DFT results

| Compound | Symmetry | Method | S_vib at 50 K [J/(mol K)] | S_vib at 100 K [J/(mol K)] | S_vib at 200 K [J/(mol K)] | S_vib at 298 K [J/(mol K)] | S_vib at 600 K [J/(mol K)] | S_vib at 1000 K [J/(mol K)] |
|---|---|---|---|---|---|---|---|---|
| RbSrCl3 | Pnma | r2SCAN+rVV10 | 44.0 | 99.5 | 174.5 | 222.0 | 307.5 | 371.0 |
| Zr3Ni4Sb2As2 | I-42m | r2SCAN | 23 | 100 | 243 | 342 | 527 | 666 |